First-principles data

1. La4Te2Br3 (P-3m1): optB86b-vdW barrier to sliding 2.02 meV/Å², barrier to sliding, at the harder gap if there are two 2.02 meV/Å²
2. C14O3Sr3 (P-1, no. 2): r²SCAN+rVV10 barrier to sliding 0.64 meV/Å², barrier to sliding, at the harder gap if there are two 0.64 meV/Å²